DFT results

| compound | symmetry | system | theory | ⟨mh*⟩ (HSE06) [m_e] | smallest principal hole effective mass (HSE06) [m_e] | mh* in the heaviest direction (HSE06) [m_e] | m*_DOS,h (HSE06) [m_e] | assured hole DOS mass mdh calculated with the HSE06 hybrid functional [m_e] | Nv*K* for holes (HSE06) |
|---|---|---|---|---|---|---|---|---|---|
| LiAsTe2 | R-3m | carriers: holes | a calculation of masses (PBEsol's bands fitted to HSE06's, with spin-orbit coupling) | 0.40 | 0.31 | 0.88 | 2.39 | 1.69 | 14.8 |